DFT results

r²SCAN run on AuZn13 in C2/m, #12 finished: D(E_F) = 0.21 per eV per atom
r2SCAN shifted to the HSE06 gap run on Dy(IO3)3 in P21/c finished: refractive index extrapolated to infinite wavelength = 1.97, electronic part of the relative permittivity (ε_el) = 3.90, n at 589 nm = 2.02, Δn (long-wavelength limit) = 0.096, Δn at 589 nm = 0.105, Abbe number (ν_d) = 29